First-principles data

Formula & Symmetry & Method & Bulk resistivity times mean free path along the axis where the product is largest [×10⁻¹⁶ Ω m²] \\
\hline
Y$_5$Mn$_2$C$_7$ & Cmmm, #65 & r2SCAN & 177 \\